Calculated properties

formula & space group & system & method & remark & result \\
\hline
Rh₂Zn₅ & R3̄m, rhombohedral & - & DFT-r2SCAN & - & mean Bader charge (Rh) -0.72 e; mean Bader charge (Zn) 0.29 e \\
YCr₂Al₂₀ & Fd3̄m, cubic & - & DFT-r2SCAN & - & highest phonon frequency 421 cm-1; mean phonon frequency 237 cm-1; Debye temperature of the mean phonon frequency 456 K; widest phonon gap 12 cm-1; zero point energy 44.2 meV/atom; isochoric specific heat at 298 K 0.695 J/(g K) \\
AlC₄N₂H₄Br₃ & C2/c, monoclinic & - & r2SCAN+rVV10 & - & vibrational free energy (50 K) 163 meV/atom; vibrational free energy (100 K) 161 meV/atom; vibrational free energy (200 K) 150 meV/atom; vibrational free energy (298 K) 135 meV/atom; vibrational free energy (600 K) 62 meV/atom; vibrational free energy (1000 K) -76 meV/atom \\
ordered AgIn₀.₅Al₀.₅Te₂ & I4̄, tetragonal & Va_Al & DFT-HSE06 & - & transition level above valence band (0/-1) 0.35 eV; transition level below conduction band (0/-1) 1.17 eV; transition level above valence band (-1/-2) 0.97 eV; transition level below conduction band (-1/-2) 0.55 eV; transition level above valence band (-2/-3) 1.06 eV; transition level below conduction band (-2/-3) 0.46 eV \\
NiSi & Pmmn, orthorhombic & Co_Ni, on 1 of 16 sublattice sites & DFT-r2SCAN & - & substitution energy -0.05 eV \\
PbCu₂O₂ & C2/c, monoclinic & - & r2SCANh & - & magnetic moment 0.00 μB per atom \\
MnRhTe & F-43m & (110) surface, 8.6 Å film & PBEsol+DMFT & - & largest lasting moment of a d shell in the paramagnet 3.976 μB; largest instantaneous moment of a d shell 4.059 μB \\
Zr2CrAg & P4/mmm & - & DFT-HSE06 & doubtful: it includes the strain energy of another functional's geometry & formation energy 0.28 eV per atom \\
C14 Laves phase NbFe₂ & P6₃/mmc, hexagonal & - & r2SCAN+D4 & - & volume 13.6 Å³ per atom \\
C4H6Mn2O6 & P21/c & (10-2) surface, ending in H over O & r2SCAN+U+rVV10 & - & moment within spheres of topmost atoms (Mn) 4.12 μB \\
Sc₅Si₂Te₂ & Cmce, orthorhombic & - & HSE12 & - & density of states within about 0.4 eV of the Fermi level 0.582 states/eV per atom \\
YZrZn3 & Cmcm & - & DFT-r2SCAN & - & absorption of a small sphere in water (400 to 700 nm) 23 μm²/μm³; absorption of a small sphere in water (700 to 1350 nm) 6.7 μm²/μm³ \\
zircon-type HoVO₄ & - & CB electrons & DFT-HSE06 & - & Seebeck coefficient at 300 K (doping 1e+18 per cm³) -508 μV/K; Seebeck coefficient at 300 K (doping 1e+19 per cm³) -312 μV/K; Seebeck coefficient at 300 K (doping 1e+20 per cm³) -134 μV/K; Seebeck coefficient at 300 K (doping 1e+21 per cm³) -35 μV/K \\
Ag₂Cr₂O₇ & P1̄, triclinic & neutral Va_Cr, Wyckoff 2i, x = 0.3, y = 0.66, z = 0.69, chromium-rich growth & DFT-r2SCAN & - & change of net moment 0.0 μB \\
LaCr₂C₂ & Fddd, orthorhombic & - & DFT-r2SCAN & - & quadrupole coupling size (Cr) 10.4 MHz; highest NQR line (Cr) 5.19 MHz; field gradient Vzz (C) -1.27 ×10²¹ V/m²; field gradient's asymmetry (C) 0.91 \\
film of tetragonal SrGa₄(112) on hexagonal GdInO₃(101̄0) & - & - & r2SCAN+rVV10 & this method failed a lab check: work of separation & work of separation 1.40 J/m² \\